Formula, Space group, Method, Result
ScCrRh6, P4/mmm, r²SCAN, plasma energy ħω_p 4.22 eV; root-mean-square Fermi velocity 3.23 ×10⁵ m/s; ρλ 10.1 ×10⁻¹⁶ Ω m²; lowest free-carrier plasma energy 3.47 eV; largest principal plasma frequency 4.56 eV; ρ0λ along the best axis 9.14 ×10⁻¹⁶ Ω m²
V2Co9Ni, P4/mmm, r²SCAN, plasma energy ħω_p 3.49 eV; root-mean-square Fermi velocity 2.35 ×10⁵ m/s; ρλ 11.4 ×10⁻¹⁶ Ω m²; lowest free-carrier plasma energy 3.46 eV; largest principal plasma frequency 3.51 eV; ρ0λ along the best axis 11.4 ×10⁻¹⁶ Ω m²
ScMn2Al, P4mm, r²SCAN, plasma energy ħω_p 3.06 eV; root-mean-square Fermi velocity 3.79 ×10⁵ m/s; ρλ 21.3 ×10⁻¹⁶ Ω m²; lowest free-carrier plasma energy 0.57 eV; largest principal plasma frequency 3.73 eV; ρ0λ along the best axis 14.4 ×10⁻¹⁶ Ω m²
SrCaMnRuO6, P21, r²SCAN+U, plasma energy ħω_p 1.80 eV; root-mean-square Fermi velocity 3.86 ×10⁵ m/s; ρλ 62.7 ×10⁻¹⁶ Ω m²; lowest free-carrier plasma energy 1.41 eV; largest principal plasma frequency 1.97 eV; ρ0λ along the best axis 51.1 ×10⁻¹⁶ Ω m²
dysprosium bismuthide, Fm-3m, r²SCAN+rVV10, plasma energy ħω_p 2.42 eV; root-mean-square Fermi velocity 7.68 ×10⁵ m/s; ρλ 66.0 ×10⁻¹⁶ Ω m²
Sc3Ir7B2, Cmmm, r²SCAN, plasma energy ħω_p 2.71 eV; root-mean-square Fermi velocity 2.97 ×10⁵ m/s; ρλ 21.2 ×10⁻¹⁶ Ω m²; lowest free-carrier plasma energy 2.06 eV; largest principal plasma frequency 3.11 eV; ρ0λ along the best axis 17.2 ×10⁻¹⁶ Ω m²
TiNb5C4, C2/m, r²SCAN, plasma energy ħω_p 3.02 eV; root-mean-square Fermi velocity 3.45 ×10⁵ m/s; ρλ 21.0 ×10⁻¹⁶ Ω m²; lowest free-carrier plasma energy 2.21 eV; largest principal plasma frequency 3.54 eV; ρ0λ along the best axis 15.7 ×10⁻¹⁶ Ω m²
BaPdIn3, Cmcm, r²SCAN, plasma energy ħω_p 3.79 eV; root-mean-square Fermi velocity 6.39 ×10⁵ m/s; ρλ 23.7 ×10⁻¹⁶ Ω m²; lowest free-carrier plasma energy 3.35 eV; largest principal plasma frequency 4.13 eV; ρ0λ along the best axis 20.2 ×10⁻¹⁶ Ω m²
Ba8Sb5S, I-4, r²SCAN+rVV10, plasma energy ħω_p 1.29 eV; root-mean-square Fermi velocity 1.89 ×10⁵ m/s; ρλ 62.2 ×10⁻¹⁶ Ω m²; lowest free-carrier plasma energy 1.28 eV; largest principal plasma frequency 1.31 eV; ρ0λ along the best axis 60.5 ×10⁻¹⁶ Ω m²
Nb2Ni9Au, P4/mmm, r²SCAN, plasma energy ħω_p 2.72 eV; root-mean-square Fermi velocity 3.63 ×10⁵ m/s; ρλ 26.3 ×10⁻¹⁶ Ω m²; lowest free-carrier plasma energy 1.66 eV; largest principal plasma frequency 3.11 eV; ρ0λ along the best axis 20.4 ×10⁻¹⁶ Ω m²
Sr2LaZn2, P4/mbm, r²SCAN, plasma energy ħω_p 2.92 eV; root-mean-square Fermi velocity 3.87 ×10⁵ m/s; ρλ 24.0 ×10⁻¹⁶ Ω m²; lowest free-carrier plasma energy 2.54 eV; largest principal plasma frequency 3.10 eV; ρ0λ along the best axis 23.3 ×10⁻¹⁶ Ω m²
La2In3Ga, Pmm2, r²SCAN, plasma energy ħω_p 3.44 eV; root-mean-square Fermi velocity 5.28 ×10⁵ m/s; ρλ 22.9 ×10⁻¹⁶ Ω m²; lowest free-carrier plasma energy 2.88 eV; largest principal plasma frequency 3.90 eV; ρ0λ along the best axis 18.1 ×10⁻¹⁶ Ω m²
SrPtGa2Si, Imm2, r²SCAN, plasma energy ħω_p 5.03 eV; root-mean-square Fermi velocity 7.66 ×10⁵ m/s; ρλ 15.6 ×10⁻¹⁶ Ω m²; lowest free-carrier plasma energy 4.15 eV; largest principal plasma frequency 5.51 eV; ρ0λ along the best axis 13.3 ×10⁻¹⁶ Ω m²
Rh5Ir7, C2/m, r²SCAN, plasma energy ħω_p 6.64 eV; root-mean-square Fermi velocity 4.79 ×10⁵ m/s; ρλ 5.74 ×10⁻¹⁶ Ω m²; lowest free-carrier plasma energy 5.86 eV; largest principal plasma frequency 7.56 eV; ρ0λ along the best axis 4.57 ×10⁻¹⁶ Ω m²
La2CuGa3, P-6m2, r²SCAN, plasma energy ħω_p 3.27 eV; root-mean-square Fermi velocity 3.56 ×10⁵ m/s; ρλ 18.5 ×10⁻¹⁶ Ω m²; lowest free-carrier plasma energy 2.50 eV; largest principal plasma frequency 3.59 eV; ρ0λ along the best axis 16.0 ×10⁻¹⁶ Ω m²
Sr2Au4ZnSi3, P-4m2, r²SCAN, plasma energy ħω_p 5.08 eV; root-mean-square Fermi velocity 7.02 ×10⁵ m/s; ρλ 14.4 ×10⁻¹⁶ Ω m²; lowest free-carrier plasma energy 4.72 eV; largest principal plasma frequency 5.25 eV; ρ0λ along the best axis 13.0 ×10⁻¹⁶ Ω m²
TaCrAl, Amm2, r²SCAN, plasma energy ħω_p 1.51 eV; root-mean-square Fermi velocity 1.50 ×10⁵ m/s; ρλ 35.2 ×10⁻¹⁶ Ω m²; lowest free-carrier plasma energy 1.39 eV; largest principal plasma frequency 1.58 eV; ρ0λ along the best axis 31.9 ×10⁻¹⁶ Ω m²
CaPtAuSb2, P21/m, r²SCAN, plasma energy ħω_p 3.46 eV; root-mean-square Fermi velocity 6.58 ×10⁵ m/s; ρλ 28.8 ×10⁻¹⁶ Ω m²; lowest free-carrier plasma energy 2.50 eV; largest principal plasma frequency 4.46 eV; ρ0λ along the best axis 18.4 ×10⁻¹⁶ Ω m²
Ba2LaPd9, R-3m, r²SCAN, plasma energy ħω_p 2.24 eV; root-mean-square Fermi velocity 2.84 ×10⁵ m/s; ρλ 32.6 ×10⁻¹⁶ Ω m²; lowest free-carrier plasma energy 1.59 eV; largest principal plasma frequency 2.50 eV; ρ0λ along the best axis 27.5 ×10⁻¹⁶ Ω m²
CrMn2Ru, P4/mmm, r²SCAN, plasma energy ħω_p 3.83 eV; root-mean-square Fermi velocity 4.98 ×10⁵ m/s; ρλ 18.0 ×10⁻¹⁶ Ω m²; lowest free-carrier plasma energy 3.63 eV; largest principal plasma frequency 4.20 eV; ρ0λ along the best axis 16.1 ×10⁻¹⁶ Ω m²
Ca3Pd4Al2, C2/m, r²SCAN, plasma energy ħω_p 4.69 eV; root-mean-square Fermi velocity 6.36 ×10⁵ m/s; ρλ 15.1 ×10⁻¹⁶ Ω m²; lowest free-carrier plasma energy 2.93 eV; largest principal plasma frequency 6.15 eV; ρ0λ along the best axis 9.71 ×10⁻¹⁶ Ω m²
TiRh5In4, P4/mmm, r²SCAN, plasma energy ħω_p 3.54 eV; root-mean-square Fermi velocity 3.98 ×10⁵ m/s; ρλ 17.6 ×10⁻¹⁶ Ω m²; lowest free-carrier plasma energy 3.19 eV; largest principal plasma frequency 4.16 eV; ρ0λ along the best axis 13.7 ×10⁻¹⁶ Ω m²
La2MgAu3Zn4, P-4m2, r²SCAN, plasma energy ħω_p 5.08 eV; root-mean-square Fermi velocity 5.96 ×10⁵ m/s; ρλ 11.7 ×10⁻¹⁶ Ω m²; lowest free-carrier plasma energy 4.06 eV; largest principal plasma frequency 5.52 eV; ρ0λ along the best axis 9.88 ×10⁻¹⁶ Ω m²
RuRhPt6, C2/m, r²SCAN, plasma energy ħω_p 5.22 eV; root-mean-square Fermi velocity 3.42 ×10⁵ m/s; ρλ 7.08 ×10⁻¹⁶ Ω m²; lowest free-carrier plasma energy 4.90 eV; largest principal plasma frequency 5.42 eV; ρ0λ along the best axis 6.65 ×10⁻¹⁶ Ω m²
Ba3Sr3Ag2Au, P-62m, r²SCAN, plasma energy ħω_p 2.09 eV; root-mean-square Fermi velocity 2.80 ×10⁵ m/s; ρλ 33.7 ×10⁻¹⁶ Ω m²; lowest free-carrier plasma energy 1.86 eV; largest principal plasma frequency 2.49 eV; ρ0λ along the best axis 25.3 ×10⁻¹⁶ Ω m²
Sc5CoIn4, P4/mmm, r²SCAN, plasma energy ħω_p 3.76 eV; root-mean-square Fermi velocity 5.12 ×10⁵ m/s; ρλ 20.5 ×10⁻¹⁶ Ω m²; lowest free-carrier plasma energy 2.67 eV; largest principal plasma frequency 4.20 eV; ρ0λ along the best axis 16.6 ×10⁻¹⁶ Ω m²
Hf2NiPd3Al2, P3m1, r²SCAN, plasma energy ħω_p 4.43 eV; root-mean-square Fermi velocity 4.49 ×10⁵ m/s; ρλ 12.4 ×10⁻¹⁶ Ω m²; lowest free-carrier plasma energy 3.14 eV; largest principal plasma frequency 4.95 eV; ρ0λ along the best axis 10.3 ×10⁻¹⁶ Ω m²
MgPt2, I41/amd, r²SCAN, plasma energy ħω_p 4.41 eV; root-mean-square Fermi velocity 5.62 ×10⁵ m/s; ρλ 15.4 ×10⁻¹⁶ Ω m²; lowest free-carrier plasma energy 3.62 eV; largest principal plasma frequency 4.75 eV; ρ0λ along the best axis 13.3 ×10⁻¹⁶ Ω m²
Sc3Co7Ga2, R-3m, r²SCAN, plasma energy ħω_p 1.90 eV; root-mean-square Fermi velocity 1.67 ×10⁵ m/s; ρλ 25.7 ×10⁻¹⁶ Ω m²; lowest free-carrier plasma energy 1.77 eV; largest principal plasma frequency 2.13 eV; ρ0λ along the best axis 25.5 ×10⁻¹⁶ Ω m²
AuP2, C2/c, r²SCAN, plasma energy ħω_p 4.23 eV; root-mean-square Fermi velocity 5.83 ×10⁵ m/s; ρλ 17.0 ×10⁻¹⁶ Ω m²; lowest free-carrier plasma energy 3.22 eV; largest principal plasma frequency 5.49 eV; ρ0λ along the best axis 10.4 ×10⁻¹⁶ Ω m²
W3Fe, Cmmm, r²SCAN, plasma energy ħω_p 5.56 eV; root-mean-square Fermi velocity 5.98 ×10⁵ m/s; ρλ 10.6 ×10⁻¹⁶ Ω m²; lowest free-carrier plasma energy 3.24 eV; largest principal plasma frequency 6.60 eV; ρ0λ along the best axis 8.03 ×10⁻¹⁶ Ω m²
Ag5ZnAl6, Cmmm, r²SCAN, plasma energy ħω_p 7.73 eV; root-mean-square Fermi velocity 10.4 ×10⁵ m/s; ρλ 9.02 ×10⁻¹⁶ Ω m²; lowest free-carrier plasma energy 7.56 eV; largest principal plasma frequency 8.00 eV; ρ0λ along the best axis 8.38 ×10⁻¹⁶ Ω m²